ordered Ga0.5Al0.5P in P-4m2, tetragonal by PET-MAD-S 1.6 (machine-learned potential) -> cell volume V (4 atoms) 81.57 Å³
WHf2SiO8 in Pm, monoclinic by GGA-PBEsol -> conventional cell volume (Z = 1) 131.2 Å³
niobium digermanide (NbGe2) in I4/mmm, tetragonal by rev-vdW-DF2 -> unit-cell volume 98.01 Å³, number of formula units Z 2
WCo2Cu in I4/mmm, tetragonal by HSE06 hybrid DFT (remark: doubtful: a missing or small moment may come from starting with too little spin, or none) -> conventional cell volume (Z = 2) 92.42 Å³
Y4B3 in I4/mmm, tetragonal by r2SCAN meta-GGA -> unit-cell volume (Z = 4) 597.8 Å³
Cs2CaPdCl6 in I4/mmm, tetragonal by GGA-PBE -> unit cell volume (Z = 2) 646.6 Å³
cobalt monosilicide (CoSi) in P6_3/mmc, hexagonal by GGA-PBE -> unit cell volume 49.59 Å³, number of atoms in the cell 4
CdI2-type germanium diiodide in P-3m1, trigonal by HSEsol -> unit cell volume (Z = 1) 106.5 Å³, volume per atom 35.49 Å³
KLiTiO3 in Cmcm, orthorhombic by HSE06 hybrid DFT -> unit cell volume (24 atoms) 302.2 Å³
Ti6PdSb2 in P-62m, hexagonal by optB86b-vdW -> volume of the unit cell 160.9 Å³, number of atoms in the cell 9, volume per atom 17.88 Å³
Sr2YN2 in Pmmn, orthorhombic by r2SCAN meta-GGA -> cell volume V (10 atoms) 228.0 Å³, volume per atom 22.80 Å³
ZrAu2 in I4/mmm by HSEsol -> unit-cell volume (6 atoms) 109.0 Å³